{"compound": "tetragonal La4Al3O10 (lanthanum aluminum oxide)", "space_group": "I4/mmm", "method": "PBEsol", "volumetric mass density [g/cm³]": 6.78, "energy relative to competing phases [meV/atom]": 35, "DOS at the Fermi level [per eV per atom]": 0.15}
{"compound": "tetragonal Sr3VO5 (strontium vanadium oxide)", "space_group": "P4/nbm", "method": "r2SCAN+U", "volumetric mass density [g/cm³]": 5.11, "energy relative to competing phases [meV/atom]": 14}
{"compound": "SiO2-GeO2 glass (31 mol% GeO2, balance SiO2)", "method": "r2SCAN+rVV10", "remark": "a learned potential made the glass", "specific mass [g/cm³]": 2.70}
{"compound": "triclinic Ag2CuO4 (silver copper oxide)", "space_group": "P-1", "method": "r2SCAN+U", "volumetric mass density [g/cm³]": 5.94, "energy relative to competing phases [meV/atom]": 141}
{"compound": "trigonal Mg3Al6Mo4Se6S14", "space_group": "P3", "method": "r2SCAN+rVV10", "volumetric mass density [g/cm³]": 3.69, "energy relative to competing phases [meV/atom]": 85, "cohesive energy [eV/atom]": 4.48}
{"compound": "BiMg3O5", "space_group": "P-1", "method": "r2SCAN+rVV10", "volumetric mass density [g/cm³]": 5.95, "energy relative to competing phases [meV/atom]": 61, "cohesive energy [eV/atom]": 4.82}
{"compound": "orthorhombic Fe5Ni5Si6 (iron nickel silicide)", "space_group": "Amm2", "method": "PBEsol", "volumetric mass density [g/cm³]": 7.03, "energy relative to competing phases [meV/atom]": 94, "DOS at the Fermi level [per eV per atom]": 0.53}
{"compound": "Ni4Ga3Ge", "space_group": "Im-3m", "method": "r²SCAN", "volumetric mass density [g/cm³]": 8.93, "energy relative to competing phases [meV/atom]": 99, "cohesive energy [eV/atom]": 4.15, "DOS at the Fermi level [per eV per atom]": 0.39}
{"compound": "Nb2O5-TiO2 glass (molar ratio 39.9:60.1)", "method": "r2SCAN+rVV10", "remark": "a learned potential made the glass", "specific mass [g/cm³]": 4.17}
{"compound": "Na2AgAsTe4", "space_group": "I-4", "method": "r²SCAN", "volumetric mass density [g/cm³]": 4.648, "mean NN distance [Å]": 2.795, "lattice parameter a [Å]": 7.999, "lattice constant c [Å]": 8.254, "average distance from the Te site to the atoms in its nearest-neighbour shell [Å]": 2.594}
{"compound": "tetragonal ScMo2Al4 intermetallic", "space_group": "I4/mmm", "method": "r²SCAN", "volumetric mass density [g/cm³]": 4.957, "mean NN distance [Å]": 2.643, "lattice parameter a [Å]": 6.608, "lattice constant c [Å]": 5.290, "avg. NN distance at the Mo site (10 neighbors) [Å]": 2.714}
{"compound": "orthorhombic ScCrGe2 (scandium chromium germanide)", "space_group": "Pbam", "method": "r2SCAN+rVV10", "volumetric mass density [g/cm³]": 6.08, "energy relative to competing phases [meV/atom]": -36, "cohesive energy [eV/atom]": 4.56, "DOS at the Fermi level [per eV per atom]": 0.34}
{"compound": "Y0.79Al0.21O1.35N0.1 glass", "method": "r2SCAN+rVV10", "remark": "a learned potential made the glass", "specific mass [g/cm³]": 4.82}
{"compound": "sodalite-type Ca4Al6O12S", "space_group": "I-43m", "method": "r2SCAN+rVV10", "volumetric mass density [g/cm³]": 2.49, "energy relative to competing phases [meV/atom]": 45, "cohesive energy [eV/atom]": 6.24}
{"compound": "monoclinic ZrHSe", "space_group": "Cm", "method": "r2SCAN+rVV10", "volumetric mass density [g/cm³]": 6.38, "energy relative to competing phases [meV/atom]": -12, "cohesive energy [eV/atom]": 4.85, "DOS at the Fermi level [per eV per atom]": 0.07}
{"compound": "monoclinic InAl3N4 (indium aluminum nitride)", "space_group": "P21", "method": "r²SCAN", "volumetric mass density [g/cm³]": 4.55, "energy relative to competing phases [meV/atom]": 16}
{"compound": "monoclinic CaMgLuWO6", "space_group": "Cm", "method": "r²SCAN", "volumetric mass density [g/cm³]": 7.077, "mean NN distance [Å]": 2.025, "lattice parameter a [Å]": 9.414, "unit-cell edge length b [Å]": 5.768, "lattice constant c [Å]": 5.420, "β angle of the conventional unit cell [degrees]": 124.1}
{"compound": "trigonal YbMg2Bi2 intermetallic", "space_group": "P-3m1", "method": "r²SCAN", "volumetric mass density [g/cm³]": 7.16, "energy relative to competing phases [meV/atom]": -85, "cohesive energy [eV/atom]": 2.66}
{"compound": "monoclinic TlAuS (thallium gold sulfide)", "space_group": "C2/m", "method": "r²SCAN", "volumetric mass density [g/cm³]": 8.62, "energy relative to competing phases [meV/atom]": 25, "cohesive energy [eV/atom]": 3.14}
{"compound": "cubic CePtSn intermetallic", "space_group": "F-43m", "method": "r²SCAN", "volumetric mass density [g/cm³]": 10.05, "cohesive energy [eV/atom]": 5.35}
{"compound": "orthorhombic Si2Te", "space_group": "Cmcm", "method": "optB86b-vdW", "volumetric mass density [g/cm³]": 3.94, "energy relative to competing phases [meV/atom]": 45, "DOS at the Fermi level [per eV per atom]": 0.16}
{"compound": "rhombohedral ScTi3Mn8 intermetallic", "space_group": "R3m", "method": "r²SCAN", "volumetric mass density [g/cm³]": 5.90, "cohesive energy [eV/atom]": 3.75, "DOS at the Fermi level [per eV per atom]": 0.63}
{"compound": "rhombohedral Sr3Lu4O9 (strontium lutetium oxide)", "space_group": "R32", "method": "r²SCAN", "volumetric mass density [g/cm³]": 7.50, "energy relative to competing phases [meV/atom]": 68, "cohesive energy [eV/atom]": 6.50}
{"compound": "orthorhombic Sc3Al2B2 (scandium aluminum boride)", "space_group": "Cmmm", "method": "r2SCAN+rVV10", "volumetric mass density [g/cm³]": 3.33, "energy relative to competing phases [meV/atom]": 22, "cohesive energy [eV/atom]": 5.31, "DOS at the Fermi level [per eV per atom]": 0.30}
{"compound": "α-FeP4", "space_group": "P21/c", "method": "r²SCAN", "volumetric mass density [g/cm³]": 4.16, "energy relative to competing phases [meV/atom]": 6, "cohesive energy [eV/atom]": 3.99, "lab value": "density = 4.13 g/cm³ (monoclinic, 298 K, X-ray density)"}
{"compound": "Sb45S36Ge19 glass", "method": "r2SCAN+rVV10", "remark": "a learned potential made the glass", "specific mass [g/cm³]": 4.70}
{"compound": "amorphous Si77Al12P11 oxide", "method": "r2SCAN+rVV10", "remark": "a learned potential made the glass", "gravimetric density [g/cm³]": 2.255, "E [GPa]": 68.676, "⟨CN_cation⟩": 4.005, "mean bond distance [Å]": 1.624, "formation energy relative to the pure elements [eV/atom]": -2.908}
{"compound": "Hf0.85Zr0.15O2 glass", "method": "r2SCAN+rVV10", "remark": "a learned potential made the glass", "specific mass [g/cm³]": 8.95}
{"compound": "hexagonal Zr2ZnN (zirconium zinc nitride)", "space_group": "P63/mmc", "method": "r²SCAN", "volumetric mass density [g/cm³]": 6.67, "energy relative to competing phases [meV/atom]": 112, "cohesive energy [eV/atom]": 5.47, "DOS at the Fermi level [per eV per atom]": 0.39}
{"compound": "orthorhombic Sr3Al8 intermetallic", "space_group": "Immm", "method": "r²SCAN", "volumetric mass density [g/cm³]": 2.90}
{"compound": "rhombohedral Tl2CaS2 (thallium calcium sulfide)", "space_group": "R-3m", "method": "rev-vdW-DF2", "volumetric mass density [g/cm³]": 6.12, "energy relative to competing phases [meV/atom]": 10}
{"compound": "tetragonal GdBeC2 (gadolinium beryllium carbide)", "space_group": "P42/mbc", "method": "r²SCAN", "volumetric mass density [g/cm³]": 7.13, "energy relative to competing phases [meV/atom]": 153, "cohesive energy [eV/atom]": 5.94, "DOS at the Fermi level [per eV per atom]": 0.23}